1. Sc8Te (P-62m): DFT (r2SCAN) sum of the 0 K compliance matrix elements S11 and S12 7.79 1/TPa, s13(0 K) -2.16 1/TPa, s33(0 K) 9.96 1/TPa